Simulation summary

CeMn(PO4)2 (P-3m1)
functional: HSE06 hybrid DFT
calculated direct band gap: 1.15 eV

Mn2GaCrO6 (P1, triclinic)
functional: HSE06 hybrid DFT
calculated direct band gap: 2.59 eV